First-principles data

| Formula | Symmetry | Theory | Remark | Result |
|---|---|---|---|---|
| tetragonal Pt₂AgCu₅ | P4/mmm, tetragonal | PET-OMat-S (machine-learned potential) | - | volume of the conventional unit cell 108.4 Å³; number of atoms in the cell 8 |
| orthorhombic GaInAs₂ | Pmc2₁, orthorhombic | r2SCAN | - | volume of the unit cell (8 atoms) 203.9 Å³ |
| trigonal RbTlS | P3m1, trigonal | HSE06 | - | unit cell volume (Z = 1) 105.8 Å³ |
| HgAsP | R3m | r2SCAN | - | unit cell volume (hexagonal axes) 234.8 Å³; number of formula units Z 3; volume per atom 26.08 Å³ |
| monoclinic Sr₆Pt₂N | P2₁/c, monoclinic | r2SCAN | - | volume of the conventional unit cell (Z = 2) 566.1 Å³; volume per atom 31.45 Å³ |
| triclinic Li₂₄Zr₆O₁₉(O₂)₅ | P1, triclinic | r2SCAN+rVV10 | - | cell volume 555.2 Å³; number of atoms in the cell 59 |
| WMo | Fd-3m | EAM (force field) | - | unit cell volume 253.9 Å³; number of formula units Z 8 |
| tetragonal Hf₂Pt₂GaBi | I4̄2d, tetragonal | PET-OMAD-S (machine-learned potential) | - | volume of the conventional unit cell (24 atoms) 496.5 Å³; volume per atom 20.69 Å³ |
| GeSi2 | Imma | PBEsol | - | cell volume (Z = 4) 250.4 Å³ |
| hexagonal Li₃Cd₃Sn | P6₃/m, hexagonal | r2SCAN | - | unit cell volume 272.6 Å³; number of formula units Z 2 |
| tetragonal TaCoSi | P4/nmm, tetragonal | PET-OMat-S (machine-learned potential) | - | volume of the conventional unit cell (6 atoms) 93.45 Å³; volume per atom 15.57 Å³ |
| tetragonal WCo₃ | I4/mmm, tetragonal | r2SCAN | doubtful | conventional cell volume (16 atoms) 182.9 Å³; volume per atom 11.43 Å³ |